NbWCo₄ (F4̄3m) was studied in HSE, where its conventional cell volume equals 309.8 Å³, its number of atoms in the cell equals 24 and its volume per atom equals 12.91 Å³.